C14H8Ag2N8 in P-1; r²SCAN+rVV10; elastic constant (C44): 23.6 GPa; elastic constant (C55): 4.4 GPa; elastic constant (C66): 5.6 GPa; elastic constant (C14): 2.6 GPa; elastic constant (C15): 0.1 GPa; elastic constant (C16): -3.9 GPa
anti-Th3P4-type Gd4Sb3; r²SCAN+rVV10; elastic constant (C11): 136 GPa; elastic constant (C12): 36.1 GPa; elastic constant (C44): 30.7 GPa
Ta8Sn in I4/mmm; r2SCAN (remark: elastically unstable); elastic constant (C11): 190 GPa; elastic constant (C12): 221 GPa; elastic constant (C13): 163 GPa; elastic constant (C33): 247 GPa; elastic constant (C44): 85.0 GPa; elastic constant (C66): 72.0 GPa
Zr3TiZn4 in P4/mmm; r2SCAN; elastic constant (C11): 147 GPa; elastic constant (C12): 93.2 GPa; elastic constant (C13): 96.5 GPa; elastic constant (C33): 155 GPa; elastic constant (C44): 82.3 GPa; elastic constant (C66): 85.6 GPa
Y3ScO6 in Cmc21; r2SCAN; elastic constant (C44): 55.4 GPa; elastic constant (C55): 57.2 GPa; elastic constant (C66): 31.8 GPa
C14H22I2N2O4PtS2 in P-1; r²SCAN+rVV10; elastic constant (C45): -1.8 GPa; elastic constant (C46): 3.2 GPa; elastic constant (C56): -3.2 GPa
CsKMo3O10 in P-1; r2SCAN; elastic constant (C24): -1.3 GPa; elastic constant (C25): 2.5 GPa; elastic constant (C26): 2.2 GPa; elastic constant (C34): -5.3 GPa; elastic constant (C35): 3.4 GPa; elastic constant (C36): -4.3 GPa
Ca2Ni2Si in Fdd2; r2SCAN; elastic constant (C11): 109 GPa; elastic constant (C12): 66.5 GPa; elastic constant (C13): 43.6 GPa; elastic constant (C22): 125 GPa; elastic constant (C23): 46.6 GPa; elastic constant (C33): 107 GPa